Compound & Space group & Functional & Result \\
\hline
FrF$_{4}$ & P2$_{1}$/c, #14 & DFT-r2SCAN & E_above_hull 9 meV/atom; D$_{calc}$ 4.61 g/cc; ΔH$_{f}$ (incl. SOC) -1.221 eV/atom \\
ordered Cs$_{0.5}$K$_{0.5}$ZnP & P$\bar{3}$m1, #164 & DFT-PBEsol & volume per atom 25.6 Å^3/atom \\